| compound | space group | method | remark | result |
|---|---|---|---|---|
| NbReGe4 | C2/m | DFT-PBEsol | - | unit cell volume 181.6 Å³; number of atoms in the cell 12; volume per atom 15.14 Å³ |
| Sc2AuAl3 | R-3m | DFT-PBEsol | - | unit cell volume (hexagonal axes, Z = 3) 317.4 Å³ |
| Sc7Ir2Te2 | Imm2 | DFT-PBEsol | - | unit cell volume (22 atoms) 469.3 Å³ |
| UZrO4 | P4/mmm | DFT (r2SCAN) | - | unit cell volume 73.80 Å³; number of formula units Z 1 |
| Fe2CoNi | P4/mmm | MEAM (force field) | - | unit cell volume (4 atoms) 46.23 Å³ |
| Pt3S2Se4 | Cm | PBE+D3(BJ) | - | unit cell volume (Z = 2) 340.3 Å³ |
| TiWGe | R3m | MACE-MPA-0 (machine-learned potential) | doubtful: it relaxed to a cell whose proportions differ from the given one's by over 8% | unit cell volume (hexagonal axes) 143.3 Å³; number of atoms in the cell 9 |
| GeBr2 (germanium dibromide) | P-3m1 | BEEF-vdW | - | unit cell volume (Z = 1) 98.55 Å³; volume per atom 32.85 Å³ |